First-principles data

When rhombohedral BiTlSe₂ (space group R3̄m) is calculated with PBEsol, the unit cell volume (hexagonal axes) is 345.4 Å³ and the number of formula units Z is 3.